Calculated properties

HSE06+D3(BJ) gives aluminum telluride (AlTe) [Fm-3m, cubic] (remark: doubtful: it includes the strain energy of another functional's geometry) an energy relative to the R3m structure of 129.0 meV/atom.